Calculated properties

compound & symmetry & functional & calculated spin-resolved band gap (one channel) [eV] \\
\hline
tetragonal Ba₂La₂Cu₂Fe₂O₁₁ & P4mm & DFT-HSE06 & 2.40 \\
KEu2Br6 & P-31m & DFT-HSE06 & 6.09 \\
Li3MoBr8 & P2 & DFT-HSE06 & 1.85 \\
orthorhombic YAm₃N₄ & Cmmm & DFT-HSE06 & 1.86 \\
monoclinic SrAg₂RhF₈ & P2/m & DFT-HSE06 & 4.28 \\
Ba3Ga2NbO9 & P-3m1 & DFT-HSE06 & 5.01 \\
monoclinic Ag₃ReI₂Cl₆ & C2/m & DFT-HSE06 & 2.04 \\
Li4Y3MnSe8 & R-3m & DFT-HSE06 & 2.43 \\